r2SCAN predicts that BaAl2Si2 (space group P-3m1, No. 164) has an absorptive part of the interband relative permittivity at 3 eV of 18 and an absorptive part of the interband relative permittivity at 5 eV of 8.9.